Computed values

At the PBEsol level, ZrRhNiCu (space group Pmmm) (+4.5% strain applied along the [001] axis) shows a N(E) within ~0.2 eV of EF of 0.197 states/eV per atom, a Fermi-surface average of vF of 3.998 10⁵ m/s, an E_strained − E_unstrained of 15.29 meV atom⁻¹ and a uniaxial tensile stress (negative in compression) of 8.225 GPa.

At the HSE06 level, CuO (space group I4/m) shows a N(E) within ~0.2 eV of EF of 0.413 states/eV per atom.

At the HSE06 level, CaRhGe3 (space group I4mm) shows a N(E) within ~0.2 eV of EF of 0.281 states/eV per atom.

At the rMS-RPBEl level, TiTa2Ge2 (space group P4/mbm) (applied [001]–[100] shear of +4.5%) shows a N(E) within ~0.2 eV of EF of 0.327 states/eV per atom.

At the vdW-DF level, Mo2ZnC (space group R-3m) (in the Cr2ZnC lattice) shows a N(E) within ~0.2 eV of EF of 0.626 states/eV per atom and a Fermi-surface average of vF of 4.179 10⁵ m/s.

At the TM level, SrGdO4 (space group Cm) (on the lattice of SrLaO4) (remark: doubtful: the cells may be in different spin or electronic states, so their differences needn't come from the stated change) shows a N(E) within ~0.2 eV of EF of 0.426 states/eV per atom.

At the OFR2 level, LaRhBiO6 (space group P312) shows a N(E) within ~0.2 eV of EF of 0.461 states/eV per atom, an electron spin polarization in an energy window around EF of -78.28 % and a highest spin moment of any atom of 0.579 Bohr magnetons.

According to PBEsol, Ti2RhN (space group R-3m) has a N(E) within ~0.2 eV of EF of 0.799 states/eV per atom, a Fermi-surface average of vF of 3.013 10⁵ m/s, an isotropically averaged Drude plasma energy of 4.509 eV, an intraband plasma frequency ωp (E ∥ ab) of 5.071 eV, a Drude plasma energy ħω_p along the c axis of 3.095 eV and a (ρλ)_avg over directions of 8.567 10⁻¹⁶ Ω m².

According to r²SCAN, NbPtAl2 (space group P4/mmm) (+1.5% uniaxial strain along [001], other dimensions held) has a N(E) within ~0.2 eV of EF of 0.443 states/eV per atom, a Fermi-surface average of vF of 4.538 10⁵ m/s, an E_strained − E_unstrained of 2.048 meV atom⁻¹ and a uniaxial tensile stress (negative in compression) of 2.632 GPa.

According to PBEsol, Ge (space group P63/mmc) has a N(E) within ~0.2 eV of EF of 0.449 states/eV per atom and a Fermi-surface average of vF of 12.54 10⁵ m/s.

According to r²SCAN+D3(BJ), HfTiSe4 (space group P2/m) (-1% biaxial strain in the (100) plane) has a N(E) within ~0.2 eV of EF of 0.108 states/eV per atom, an E_strained − E_unstrained of 2.238 meV atom⁻¹ and a mean biaxial stress (tension positive) of -1.463 GPa.

According to MS-PBEl, the Mg4In5Ga(100) surface (space group P-1) (10.2 Å thick layer) has a N(E) within ~0.2 eV of EF of 0.459 states/eV per atom.